Calculated properties

Crystal & Symmetry & Functional & Result \\
\hline
BaPtN & P4$_{2}$/mmc & DFT (PBEsol) & cell volume V (6 atoms) 121.9 Å³; volume per atom 20.31 Å³ \\
SnC & P6$_{3}$mc & SevenNet-0 (machine-learned potential) & cell volume V (Z = 4) 131.4 Å³; volume per atom 16.43 Å³ \\
YAlSc$_{2}$In$_{2}$N$_{6}$ & C2 & DFT (PBE) & cell volume V 289.3 Å³; number of atoms in the cell 24 \\
Hf$_{2}$VAu & P4/mmm & DFT (PBEsol) & cell volume 71.80 Å³; number of formula units Z 1; volume per atom 17.95 Å³ \\
In6AlP3Sb4 & R3m & DFT (PBEsol) & volume of the conventional unit cell (hexagonal axes, Z = 3) 1249 Å³ \\
chalcostibite CuSbS$_{2}$ & - & DFT (PBEsol) & unit-cell volume 320.0 Å³; number of atoms in the cell 16; volume per atom 20.00 Å³ \\
Mg6Ga2N & Fm-3m & WC & conventional cell volume (Z = 4) 631.9 Å³; volume per atom 17.55 Å³ \\
SnSi$_{7}$ & I$\bar{4}$2m & GFN1-xTB (tight binding) & volume of the conventional unit cell 366.7 Å³; number of atoms in the cell 16 \\
Nd2CuO4 & I4/mmm & MACE-MPA-0 (machine-learned potential) & unit cell volume (14 atoms) 195.3 Å³ \\
MoHg6 & Fm-3m & PET-OMat-S (machine-learned potential) & conventional cell volume (28 atoms) 643.3 Å³ \\
Cr$_{5}$Si & Cmmm & DFT (PBEsol) & unit cell volume (12 atoms) 133.8 Å³; volume per atom 11.15 Å³ \\
NaY$_{2}$FeO$_{6}$ & R$\bar{3}$ & DFT (r2SCAN) & unit-cell volume (hexagonal axes) 349.0 Å³; number of formula units Z 3 \\
CaBi2O6 & P-31m & DFT (r2SCAN) & unit cell volume (Z = 1) 132.6 Å³; volume per atom 14.73 Å³ \\
HfV$_{2}$N & P4/nmm & DFT (r2SCAN) & conventional cell volume 101.9 Å³; number of atoms in the cell 8 \\
BaTiO$_{2}$S & P4/mmm & DFT (PBEsol) & unit-cell volume 79.43 Å³; number of formula units Z 1; volume per atom 15.89 Å³ \\
Ga$_{2}$GeSe$_{4}$ & R$\bar{3}$m & r²SCAN+D4 & unit cell volume (hexagonal axes, Z = 3) 520.0 Å³ \\
TiMoN & P3m1 & DFT (PBEsol) & volume of the unit cell (Z = 1) 35.88 Å³ \\
Cu3In2AlO6 & C2/m & DFT (PBEsol) & cell volume (24 atoms) 297.1 Å³ \\
orthorhombic CsPbBr$_{3}$ & - & r²SCAN+D3 & cell volume V (20 atoms) 792.4 Å³ \\
ScIn3O6 & R3 & DFT (PBE) & volume of the unit cell (hexagonal axes) 387.4 Å³; number of atoms in the cell 30; volume per atom 12.91 Å³ \\
Zr$_{3}$Ge$_{3}$N$_{8}$ & R3 & PET-OMat-S (machine-learned potential) & cell volume (hexagonal axes) 579.8 Å³; number of formula units Z 3; volume per atom 13.81 Å³ \\
NaSi3As3 & P63/m & r²SCAN+rVV10 & conventional cell volume (Z = 6) 1144 Å³ \\
NiWSiO$_{6}$ & Cc & r²SCAN+U & unit-cell volume 395.3 Å³; number of atoms in the cell 36 \\
Ni$_{3}$GaAl$_{3}$ & Ia$\bar{3}$d & DFT (r2SCAN) & volume of the conventional unit cell (Z = 16) 1452 Å³ \\